spin-polarised G0W0@r2SCAN (with r2SCAN+U's spin-orbit coupling added) predicts that monoclinic Mn3 Ni2 O8 in C2/m (start: r²SCAN) has a r2SCAN+G0W0 band gap with SOC of 2.17 eV, an exchange splitting of the conduction band edge from G0W0 on top of r2SCAN including spin-orbit coupling of 0.08 eV and a position of the lowest empty d state relative to the CBM from r²SCAN-based G₀W₀ with spin-orbit coupling of 0.00 eV.

spin-polarised G0W0@r2SCAN (with r2SCAN+U's spin-orbit coupling added) predicts that Cs2NiO2 in I4/mmm (start: r²SCAN) has a r2SCAN+G0W0 band gap with SOC of 3.94 eV, an exchange splitting of the conduction band edge from G0W0 on top of r2SCAN including spin-orbit coupling of 0.00 eV and a position of the lowest empty d state relative to the CBM from r²SCAN-based G₀W₀ with spin-orbit coupling of 0.00 eV.